Simulation summary

Compound; Space group; Theory; Onset of direct absorption at 1 per μm [eV]; Calculated onset above band gap [eV]; Onset of direct absorption at 10 per μm [eV]; Direct absorption at 589 nm [per μm]; Efficiency of an ideal solar cell 0.5 μm thick by direct absorption [%]
Ag2 Rb2 Se4 Zr1; C222, No. 21; r2SCAN+rVV10 shifted to the HSE06 gap; 2.97; 0.41; 3.35; 0.00; 4.4
Cs1 La1 O2; R-3m, No. 166; r2SCAN shifted to the HSE06 gap; 4.16; 0.18; 5.65; 0.00; 0.0